Computed values

| Crystal | Symmetry | Case | Theory | Remark | Result |
|---|---|---|---|---|---|
| CaZr4O9 | C2/m | electrons | HSE06 + SOC | - | Seebeck coefficient at 300 K and a carrier concentration of 1e+18 cm⁻³ -538 μV K⁻¹; Seebeck coefficient at 300 K and a carrier concentration of 1e+19 cm⁻³ -340 μV K⁻¹; Seebeck coefficient at 300 K and a carrier concentration of 1e+20 cm⁻³ -146 μV K⁻¹; Seebeck coefficient at 300 K and a carrier concentration of 1e+21 cm⁻³ -21 μV K⁻¹ |
| LiSrBS3 | Pnma | holes | r²SCAN + SOC | - | Seebeck coefficient at 300 K and a carrier concentration of 1e+18 cm⁻³ 677 μV K⁻¹; Seebeck coefficient at 300 K and a carrier concentration of 1e+19 cm⁻³ 480 μV K⁻¹; Seebeck coefficient at 300 K and a carrier concentration of 1e+20 cm⁻³ 287 μV K⁻¹; Seebeck coefficient at 300 K and a carrier concentration of 1e+21 cm⁻³ 117 μV K⁻¹ |
| Mg$_3$N$_2$ | R$\bar{3}$c | n-type carriers | HSE06 + SOC | - | Seebeck coefficient at 300 K and a carrier concentration of 1e+18 cm⁻³ -296 μV K⁻¹; Seebeck coefficient at 300 K and a carrier concentration of 1e+19 cm⁻³ -122 μV K⁻¹; Seebeck coefficient at 300 K and a carrier concentration of 1e+20 cm⁻³ -32 μV K⁻¹ |
| SrAl$_2$(P$_2$O$_7$)$_2$ | P$\bar{1}$ | hole carriers | HSE06 + SOC | The holes are so heavy that they may hop rather than move in bands, which the calculation assumes | Seebeck coefficient at 300 K and a carrier concentration of 1e+18 cm⁻³ 734 μV K⁻¹; Seebeck coefficient at 300 K and a carrier concentration of 1e+19 cm⁻³ 535 μV K⁻¹; Seebeck coefficient at 300 K and a carrier concentration of 1e+20 cm⁻³ 337 μV K⁻¹; Seebeck coefficient at 300 K and a carrier concentration of 1e+21 cm⁻³ 145 μV K⁻¹ |
| Na$_2$CuP | Cmcm | n-type carriers | r²SCAN + SOC | The undoped crystal's own electrons and holes change the coefficient by 10 μV/K or more up to 10¹⁸ per cm³ at 900 K, and the second set's often at heavier doping and lower temperature too. Those values hang on the gap, and on giving electrons and holes the same relaxation time. r2SCAN usually makes a gap too narrow. HSE06 gives these bands a gap of 1.31 eV | Seebeck coefficient at 300 K and a carrier concentration of 1e+18 cm⁻³ -393 μV K⁻¹; Seebeck coefficient at 300 K and a carrier concentration of 1e+19 cm⁻³ -206 μV K⁻¹; Seebeck coefficient at 300 K and a carrier concentration of 1e+20 cm⁻³ -76 μV K⁻¹; Seebeck coefficient at 300 K and a carrier concentration of 1e+21 cm⁻³ -35 μV K⁻¹ |
| FeGa$_3$ | P4$_2$/mnm | n-type carriers | r²SCAN + SOC | The undoped crystal's own electrons and holes change the coefficient by 10 μV/K or more up to 10¹⁹ per cm³ at 600 K and up to 10²⁰ at 900 K, and the second set's often at heavier doping and lower temperature too. Those values hang on the gap, and on giving electrons and holes the same relaxation time. HSE06 gives these bands a gap of 0.94 eV | Seebeck coefficient at 300 K and a carrier concentration of 1e+18 cm⁻³ -576 μV K⁻¹; Seebeck coefficient at 300 K and a carrier concentration of 1e+19 cm⁻³ -379 μV K⁻¹; Seebeck coefficient at 300 K and a carrier concentration of 1e+20 cm⁻³ -195 μV K⁻¹; Seebeck coefficient at 300 K and a carrier concentration of 1e+21 cm⁻³ -99 μV K⁻¹ |
| CsLiF$_2$ | C2/c | hole carriers | r²SCAN + SOC | The holes are so heavy that they may hop rather than move in bands, which the calculation assumes | Seebeck coefficient at 300 K and a carrier concentration of 1e+18 cm⁻³ 814 μV K⁻¹; Seebeck coefficient at 300 K and a carrier concentration of 1e+19 cm⁻³ 615 μV K⁻¹; Seebeck coefficient at 300 K and a carrier concentration of 1e+20 cm⁻³ 418 μV K⁻¹; Seebeck coefficient at 300 K and a carrier concentration of 1e+21 cm⁻³ 223 μV K⁻¹ |
| Sr$_3$MgTa$_2$O$_9$ | P$\bar{3}$m1 | n-type carriers | r²SCAN + SOC | - | Seebeck coefficient at 300 K and a carrier concentration of 1e+18 cm⁻³ -455 μV K⁻¹; Seebeck coefficient at 300 K and a carrier concentration of 1e+19 cm⁻³ -262 μV K⁻¹; Seebeck coefficient at 300 K and a carrier concentration of 1e+20 cm⁻³ -112 μV K⁻¹; Seebeck coefficient at 300 K and a carrier concentration of 1e+21 cm⁻³ -58 μV K⁻¹ |